DFT results

[PBEsol+DMFT] CuAgSe4O10 (P-1): largest screened d-shell local moment in the paramagnetic phase = 0.764 Bohr magnetons, highest instantaneous on-site magnetic moment of the d electrons = 0.930 Bohr magnetons
[PBEsol+DMFT] Mn5Pd (Pmmm): largest screened d-shell local moment in the paramagnetic phase = 0.905 Bohr magnetons, highest instantaneous on-site magnetic moment of the d electrons = 2.269 Bohr magnetons, quasiparticle mass enhancement = 1.795
[PBEsol+DMFT] NiSnO2 (P63/mmc) (remark: not the ground state): largest screened d-shell local moment in the paramagnetic phase = 1.817 Bohr magnetons, highest instantaneous on-site magnetic moment of the d electrons = 1.871 Bohr magnetons
[PBEsol+DMFT] C14 Laves phase TiCr2, biaxially strained by -3% in the (0001) plane: largest screened d-shell local moment in the paramagnetic phase = 0.212 Bohr magnetons, highest instantaneous on-site magnetic moment of the d electrons = 2.020 Bohr magnetons, quasiparticle mass enhancement = 1.232
[PBEsol+DMFT] TiCoS2 (P-31m): largest screened d-shell local moment in the paramagnetic phase = 1.754 Bohr magnetons, highest instantaneous on-site magnetic moment of the d electrons = 1.909 Bohr magnetons
[PBEsol+DMFT] Ru3Cu4Co (Amm2): largest screened d-shell local moment in the paramagnetic phase = 0.468 Bohr magnetons, highest instantaneous on-site magnetic moment of the d electrons = 1.563 Bohr magnetons, quasiparticle mass enhancement = 1.383
[PBEsol+DMFT] WRh2Co (Ama2): largest screened d-shell local moment in the paramagnetic phase = 0.348 Bohr magnetons, highest instantaneous on-site magnetic moment of the d electrons = 1.510 Bohr magnetons, quasiparticle mass enhancement = 1.394
[PBEsol+DMFT] La4CuO7 (C2/m): largest screened d-shell local moment in the paramagnetic phase = 0.100 Bohr magnetons, highest instantaneous on-site magnetic moment of the d electrons = 0.742 Bohr magnetons, quasiparticle mass enhancement = 1.408
[PBEsol+DMFT] RuCo4Ir3 (Pmmm): largest screened d-shell local moment in the paramagnetic phase = 0.483 Bohr magnetons, highest instantaneous on-site magnetic moment of the d electrons = 1.566 Bohr magnetons, quasiparticle mass enhancement = 1.569
[PBEsol+DMFT] ordered W0.75Mo0.25O2 (Cm), neutral vacancy on the tungsten sublattice (site 1 of 3), simulation box of 36 atoms: largest screened d-shell local moment in the paramagnetic phase = 0.273 Bohr magnetons, highest instantaneous on-site magnetic moment of the d electrons = 1.634 Bohr magnetons
[PBEsol+DMFT] ZrMnGaC (P-6m2): largest screened d-shell local moment in the paramagnetic phase = 0.991 Bohr magnetons, highest instantaneous on-site magnetic moment of the d electrons = 2.144 Bohr magnetons, quasiparticle mass enhancement = 1.954
[PBEsol+DMFT] RuCo3 (P-6m2): largest screened d-shell local moment in the paramagnetic phase = 0.730 Bohr magnetons, highest instantaneous on-site magnetic moment of the d electrons = 1.613 Bohr magnetons, quasiparticle mass enhancement = 1.915